Simulation summary

Sc3Pd2Ga in P4/mmm
functional: r2SCAN meta-GGA
interband ε_2 at 0.5 eV: 44
interband ε_2 at 0.75 eV: 44
interband ε_2 at 1 eV: 26
interband ε_2 at 1.25 eV: 17
interband ε_2 at 1.5 eV: 17
interband ε_2 at 2 eV: 11

GdScO2 in R-3m
functional: r2SCAN meta-GGA
formation energy per atom: -3.09 eV per atom